First-principles data

We ran r²SCAN on Li2CrTiS4 in P2/m and found that its volume is 16.0 Å³/atom. We ran r²SCAN on InGa₂Al₂P₅ in Cm, #8 and found that its hole mass (harmonic mean over directions) is 0.435 m_e. We ran MEAM (force field) on V in Im-3m (+1.5% uniaxial strain along [111]) and found that its energy relative to the unstrained cell is 1.206 meV/atom and its uniaxial stress, positive in tension is 1.853 GPa. When β-LiGaO₂ is calculated with r²SCAN, the elastic constant (C11) is 181 GPa, the elastic constant (C12) is 72.8 GPa, the elastic constant (C13) is 56.2 GPa, the elastic constant (C22) is 148 GPa, the elastic constant (C23) is 55.1 GPa and the elastic constant (C33) is 163 GPa. We ran r²SCAN on Rh₃Ni₃Cu in Cm, #8 (lattice parameters set to Co₃Ni₃Cu values) and found that its density of states within about 0.2 eV of the Fermi level is 1.434 states/eV per atom. When Ru2MnGe in P4/mmm is calculated with r²SCAN, the plasma frequency is 3.67 eV, the rms Fermi velocity is 4.25 ×10⁵ m/s, the resistivity times mean free path is 16.3 ×10⁻¹⁶ Ω m², the lowest plasma frequency is 3.46 eV, the highest plasma frequency is 4.06 eV and the resistivity times mean free path along best axis is 13.0 ×10⁻¹⁶ Ω m². We ran HSE06 on an oxygen monovacancy in β-ZnC₂O₄ (Wyckoff position 4e at (0.36, 0.71, 0.64)) (remark: further charges may be stable) and found that its transition level above valence band (+2/0) is 2.07 eV, its transition level below conduction band (+2/0) is 3.11 eV, its transition level above valence band (0/-1) is 4.21 eV, its transition level below conduction band (0/-1) is 0.97 eV, its transition level above valence band (-1/-2) is 4.59 eV and its transition level below conduction band (-1/-2) is 0.59 eV. We ran r²SCAN on MgGaAlO₄ in P4₁22, #91 and found that its hole mass (in the ab plane) is 2.3 m_e and its hole mass (along c) is 5.4 m_e. We ran r²SCAN on Zr3CoZn in C2/m and found that its electrons per atom (filled shells, Zr 4d) is 3.2, its band centre from the Fermi level (filled shells, Zr 4d) is -1.68 eV, its electrons per atom (filled shells, Co 3d) is 7.9, its band centre from the Fermi level (filled shells, Co 3d) is -2.11 eV, its electrons per atom (filled shells, Zn 3d) is 9.9 and its band centre from the Fermi level (filled shells, Zn 3d) is -7.18 eV. We ran r2SCAN with HSE06 band edges on a gallium-on-silver antisite defect in AgGaGeS₄ in I4̄, #82 (remark: further charges may be stable) and found that its zero phonon line (hole capture at charge +1) is 1.70 eV, its relaxation energy (hole capture at charge +1) is 0.75 eV, its mean phonon energy (hole capture at charge +1) is 29 meV, its lower bound on the Huang Rhys factor (hole capture at charge +1) is 25.9, its classical barrier to nonradiative capture (hole capture at charge +1) is 0.30 eV and its emission peak if radiative (hole capture at charge +1) is 0.95 eV. We ran HSE06 on RbCeMnO₄ in Imma, #74 and found that its calculated least direct gap is 2.27 eV. We ran HISS on ScIn₃AlN₅ in R3m, #160 and found that its calculated smallest direct gap is 2.207 eV and its hole mass (harmonic mean over directions) is 0.617 m_e. When LiAgIn₂Se₄ in I4̄, #82 is calculated with r2SCAN+rVV10, the volume is 26.7 Å³/atom. When BiTlSeTe in P6̄m2, #187 is calculated with PBEsol, the calculated band gap is 0.39 eV. When BaRuO₄ in P2₁/c, #14 is calculated with r²SCAN, the percent change of axes for 1 percent of volume (a) is 0.29, the percent change of axes for 1 percent of volume (b) is 0.34 and the percent change of axes for 1 percent of volume (c) is 0.25. We ran r2SCAN+rVV10 on AcHgBi₂ in P4/mmm, #123 and found that its density is 11.34 g/cm³, its energy above competing phases is 6 meV/atom, its cohesive energy is 3.06 eV/atom and its states at Fermi level is 0.33 per eV per atom. We ran r²SCAN on MgCd₄Se₂Te₃ in R3m, #160 and found that its volume is 32.3 Å³/atom. We ran LDA on La2PdAl in P4/mmm (remark: doubtful: it includes the strain energy of another functional's geometry) and found that its formation energy is -0.44 eV/atom. When Cu2MgSnS4 in I-42m is calculated with HSE06 + SOC, the undoped conductivity over relaxation time (a, 900 K) is 0.00079 ×10¹⁸ per Ω m s and the undoped conductivity over relaxation time (c, 900 K) is 0.00077 ×10¹⁸ per Ω m s. When B8 MgTe is calculated with r2SCAN+rVV10 with HSE06 band edges, the p type limit above valence band is -0.37 eV and the n type limit below conduction band is -0.55 eV. When Ba8SrAu5 in C2/m is calculated with r²SCAN, the net spin moment (with spin-orbit coupling) is 0.17 μB per formula unit. We ran r²SCAN on TiCoRhZn in F4̄3m, #216 and found that its electrons per atom (filled shells, Zn 3d) is 9.9 and its band centre from the Fermi level (filled shells, Zn 3d) is -7.11 eV. When RbBaBO₃ in C2/m, #12 is calculated with r2SCAN+D3(BJ), the lowest optical phonon at the zone centre (negative if imaginary) is -67.11 cm⁻¹, the mean electronic relative permittivity is 3.028 and the long-wavelength refractive index (mean over directions) is 1.740. When 1T-VSe₂ is calculated with PBE0, the isotropic shear modulus is 12.7 GPa, the isotropic Young's modulus is 29.9 GPa, the isotropic Poisson's ratio is 0.175, the elastic constant C11 is 105 GPa, the elastic constant C12 is 18.0 GPa and the elastic constant C13 is 1.0 GPa.